compound	space group	functional	RPA underbinding in the cohesive energy [eV per atom]
trigonal C3Ca2MgO9	No. 159	derived from diffusion Monte Carlo on cohesion (with LDA's fixed nodes) and from the RPA on formation and cohesion (on r²SCAN's orbitals)	0.31